First-principles data

Calculations on V3N2 (R-3c) with r2SCAN meta-GGA yield a Δa/a (%) per 1% ΔV/V of 0.34 and a Δc/c$_0$ in percent at a ΔV/V$_0$ of 1% of 0.32.
With r2SCAN meta-GGA, we obtain for V$_5$S$_4$ (I4/m) a Δa/a (%) per 1% ΔV/V of 0.25 and a Δc/c$_0$ in percent at a ΔV/V$_0$ of 1% of 0.51.
Calculations on trigonal yttrium oxysulphide with r2SCAN meta-GGA yield a Δa/a (%) per 1% ΔV/V of 0.32 and a Δc/c$_0$ in percent at a ΔV/V$_0$ of 1% of 0.35.
Calculations on Ba$_2$La(CO$_3$)$_3$F (P2$_1$/m) with r2SCAN meta-GGA yield a Δa/a (%) per 1% ΔV/V of 0.30, a percent change in lattice parameter b per 1% change in volume of 0.27 and a Δc/c$_0$ in percent at a ΔV/V$_0$ of 1% of 0.39.
Calculations on orthorhombic scandium molybdate with r2SCAN meta-GGA yield a Δa/a (%) per 1% ΔV/V of 0.60, a percent change in lattice parameter b per 1% change in volume of 0.17 and a Δc/c$_0$ in percent at a ΔV/V$_0$ of 1% of 0.23.
Calculations on GaAlN2 (P3m1) with r2SCAN meta-GGA yield a Δa/a (%) per 1% ΔV/V of 0.33 and a Δc/c$_0$ in percent at a ΔV/V$_0$ of 1% of 0.34.
Calculations on CoNiSi$_4$ (R$\bar{3}$m) with r2SCAN meta-GGA yield a Δa/a (%) per 1% ΔV/V of 0.33 and a Δc/c$_0$ in percent at a ΔV/V$_0$ of 1% of 0.34.
With r2SCAN meta-GGA, we obtain for Bi$_4$Ti$_3$O$_{12}$ (bismuth titanate) (I4/mmm) a Δa/a (%) per 1% ΔV/V of 0.20 and a Δc/c$_0$ in percent at a ΔV/V$_0$ of 1% of 0.59.
With r2SCAN+rVV10, we obtain for wurtzite AlSb (P63mc) a Δa/a (%) per 1% ΔV/V of 0.34 and a Δc/c$_0$ in percent at a ΔV/V$_0$ of 1% of 0.32.
Calculations on SrMg$_2$Au (Cmcm) with r2SCAN meta-GGA yield a Δa/a (%) per 1% ΔV/V of 0.23, a percent change in lattice parameter b per 1% change in volume of 0.52 and a Δc/c$_0$ in percent at a ΔV/V$_0$ of 1% of 0.26.
Calculations on wurtzite-stannite Ag$_2$HgSnSe$_4$ with r2SCAN+rVV10 yield a Δa/a (%) per 1% ΔV/V of 0.42, a percent change in lattice parameter b per 1% change in volume of 0.35 and a Δc/c$_0$ in percent at a ΔV/V$_0$ of 1% of 0.23.